crystal	symmetry	functional	result
La3SbAs2	Immm	r²SCAN+rVV10	energy above the hull (EAH) 24 meV per atom; atomization energy per atom 5.31 eV/atom; N(E_F) 0.05 per eV per atom; unrenormalized Sommerfeld coefficient γ_0 0.66 mJ/(mol K²); volumetric mass density 6.10 g/cm3; spin-orbit-corrected formation energy per atom -1.709 eV/atom
La4GeBiSe2	P2/m	r²SCAN+rVV10	energy above the hull (EAH) 46 meV per atom; atomization energy per atom 5.34 eV/atom; N(E_F) 0.30 per eV per atom; unrenormalized Sommerfeld coefficient γ_0 5.60 mJ/(mol K²); volumetric mass density 6.67 g/cm3; spin-orbit-corrected formation energy per atom -1.725 eV/atom
Y3Ga3AlGe2	P-62m	r²SCAN	energy above the hull (EAH) 120 meV per atom; atomization energy per atom 4.21 eV/atom; N(E_F) 0.36 per eV per atom; unrenormalized Sommerfeld coefficient γ_0 7.65 mJ/(mol K²); volumetric mass density 5.89 g/cm3
MgAuAl2	Cmcm	r²SCAN	energy above the hull (EAH) 0.0 meV per atom; atomization energy per atom 3.48 eV/atom; N(E_F) 0.31 per eV per atom; unrenormalized Sommerfeld coefficient γ_0 2.92 mJ/(mol K²); volumetric mass density 6.37 g/cm3; spin-orbit-corrected formation energy per atom -0.428 eV/atom